compound & symmetry & system & theory & result \\
\hline
EuCo2P2 & I4/mmm & Ru substituting for Co, 1 in 10 & PBEsol & density of states within about 0.4 eV of the Fermi level 1.474 states/eV per atom; spin polarisation near the Fermi level 62.11 %; net spin moment of the cell 38.53 μB; largest spin moment on one atom 6.588 μB \\
Pt2S2SeTe & P1 & - & rVV10 & density of states within about 0.4 eV of the Fermi level 0.283 states/eV per atom \\